Os2BaP2 in I4/mmm | r²SCAN | volume of the conventional unit cell (10 atoms): 201.6 Å³
ZnSO4 in F-43m | PBE | volume of the conventional unit cell: 491.9 Å³ | number of atoms in the cell: 24
AuPd4La2Si3 in P-4m2 | r²SCAN | volume of the conventional unit cell (10 atoms): 190.7 Å³ | volume per atom: 19.07 Å³
CoGaSn in F-43m | PBEsol | volume of the conventional unit cell: 200.7 Å³ | number of atoms in the cell: 12
GaBaSb in P3m1 | MS2 | volume of the conventional unit cell (Z = 1): 95.01 Å³ | volume per atom: 31.67 Å³
Nb2TlPS10 in Pc | r2SCAN+rVV10 | volume of the conventional unit cell: 638.4 Å³ | number of atoms in the cell: 28
Mn2Ni4HgGe in R-3m | PBE | volume of the conventional unit cell (hexagonal axes, Z = 3): 315.1 Å³
Ga3In2N3As2 in Cm | PET-OMAD-S (machine-learned potential) | volume of the conventional unit cell: 334.9 Å³ | number of formula units Z: 2
Mg2SiO4 in Fd-3m | HSE06 | volume of the conventional unit cell (Z = 8): 523.6 Å³
MoAlN2 in P3m1 | OFR2 | volume of the conventional unit cell (Z = 1): 44.48 Å³ | volume per atom: 11.12 Å³
AgMg3Y4 in P4/mmm | r²SCAN | volume of the conventional unit cell: 213.4 Å³ | number of formula units Z: 1
YGe3 in I4/mmm | PBEsol | volume of the conventional unit cell: 625.1 Å³ | number of atoms in the cell: 32 | volume per atom: 19.53 Å³